First-principles data

We ran r2SCAN meta-GGA on GaIn3La4 (space group P4/mmm) and found that its principal component of the electric field gradient at the gallium site is 0.33 ×10²¹ V/m², its EFG asymmetry parameter η at the Ga site is 0.00, its Ga quadrupolar coupling constant C_Q (absolute value) is 1.35 MHz and its highest nuclear quadrupole resonance frequency of gallium is 0.675 MHz.

When KMoP2O7 (space group P21/c) is calculated with r2SCAN+U, the Mo quadrupolar coupling constant C_Q (absolute value) is 0.773 MHz and the highest nuclear quadrupole resonance frequency of molybdenum is 0.205 MHz.